Calculated properties

Calculations on a (021) slab of orthorhombic Al5Ge [Cmmm, No. 65] with DFT (PBEsol) yield a specific surface energy of 0.95 J/m². Calculations on a (221) slab of tetragonal Ta3B2 [P4/mbm, No. 127] with DFT (r2SCAN) yield a specific surface energy of 3.52 J/m². Calculations on a (001) slab of orthorhombic V2Ru [Cmcm, No. 63] (6.3 Å film) with DFT (r2SCAN) yield a specific surface energy of 2.98 J/m². Calculations on a (201) slab of monoclinic Ra3La4O9 [Cc, No. 9] with DFT (r2SCAN) yield a specific surface energy of 0.73 J/m². Calculations on a (10-17) slab of rhombohedral AgGa3 [R-3m, No. 166] with DFT (r2SCAN) yield a specific surface energy of 0.61 J/m². With DFT (r2SCAN), we obtain for a (102) slab of orthorhombic CaY2O4 [Pnma, No. 62] a specific surface energy of 1.24 J/m². With WC, we obtain for a (001) slab of low-cristobalite beryllium difluoride (6.6 Å film) (remark: doubtful: it includes the strain energy of another functional's geometry) a specific surface energy of 1.02 J/m². With DFT (r2SCAN), we obtain for a (023) slab of triclinic Pd13Ge2 [P-1, No. 2] (Pd13Ge2 termination above Pd13Ge2) a specific surface energy of 1.39 J/m².